Task: estimate the DFT-LDA result for Al4Cu2NiPt (space group Fmm2).
Answer: density of states within about 0.4 eV of the Fermi level 0.242 states/eV per atom